Q: What does r2SCAN give for a Ru3Ti gate electrode on a-HfO2 (remark: a learned potential made the glass; this method failed a lab check: effective work function on HfO₂)?
A: The effective work function of the metal on the dielectric is 4.098 eV.